Computed values

r2SCAN+rVV10 predicts that rhombohedral Y-Fe-Al compound Y2FeAl3 [R-3m] has a magnetic moment per formula unit of 2.48 μB.

r2SCAN predicts that monoclinic Hf10Ge9TeO40 [C2] has a magnetic moment per formula unit of 0.00 μB.

r2SCAN predicts that RhH [Fm-3m] has a magnetic moment per formula unit of 0.79 μB.

PBEsol+SOC gives tetragonal lanthanum cobalt germanide (LaCoGe) [P4/nmm] a magnetic moment per formula unit of 0.37 μB.

r2SCAN predicts that tetragonal AgHg2SbBr2 [I-42d] has a magnetic moment per formula unit of 0.00 μB.

HISS predicts that cubic Mn2FeGa (remark: another spin order may be lower) has a magnetic moment per formula unit of 10.28 μB.

r2SCAN predicts that monoclinic potassium neptunium zirconium sulfide (K3NpZr2S6) [C2/m] has a magnetic moment per formula unit of 0.00 μB.

r2SCAN predicts that tetragonal scandium chromium germanide (ScCr2Ge2) [I4/mmm] has a magnetic moment per formula unit of 0.00 μB.

AM05 predicts that tetragonal titanium vanadium oxide (TiVO4) [I-4m2] has a magnetic moment per formula unit of 0.97 μB.

r2SCAN predicts that LiRuP3 [P63/mmc] has a magnetic moment per formula unit of 0.00 μB.

PBE gives hexagonal Cr-Ga-Bi compound Cr6GaBi [P-6m2] (remark: another spin order may be lower) a magnetic moment per formula unit of 0.84 μB.

r2SCAN+rVV10 predicts that CaCdN [P4/nmm] (remark: the magnetic order is undecided) has a magnetic moment per formula unit of 0.11 μB.

PBE gives trigonal Mg-Hf-Os-Rh compound Mg2Hf7Os3Rh6 [P-3m1] a magnetic moment per formula unit of 0.00 μB.

r2SCAN+rVV10 predicts that tetragonal copper magnesium aluminum selenide (CuMg2AlSe4) [I-4] has a magnetic moment per formula unit of 0.00 μB.

r2SCAN predicts that ZrNb3Zn [P4mm] has a magnetic moment per formula unit of 0.00 μB.

r2SCAN gives hexagonal Mn4Sb3Te [P-6m2] (remark: the magnetic order is undecided) a magnetic moment per formula unit of 0.00 μB.

HSEsol gives orthorhombic tungsten vanadium oxide (WVO4) [Pnc2] a magnetic moment per formula unit of 2.98 μB.

r2SCAN predicts that monoclinic lithium strontium manganese fluoride (LiSrMnF6) [Cc] (remark: another spin order may be lower) has a magnetic moment per formula unit of 4.00 μB.

r2SCAN gives orthorhombic Nb8AsSe [Amm2] a magnetic moment per formula unit of 0.00 μB.

r2SCAN predicts that cubic TlBaBiTeO6 [F-43m] has a magnetic moment per formula unit of 0.00 μB.

r2SCAN+U gives cubic titanium vanadium oxide (TiV2O4) [Fd-3m] a magnetic moment per formula unit of 0.00 μB.

HSE06 gives HfTi2O5 [P21/c] a magnetic moment per formula unit of 0.00 μB.

r2SCAN predicts that orthorhombic vanadium manganese nickel phosphide (VMn2NiP2) [Pmc21] has a magnetic moment per formula unit of 0.00 μB.

HSE06 gives orthorhombic NiMnSiO4 [Pnma] a magnetic moment per formula unit of 0.00 μB.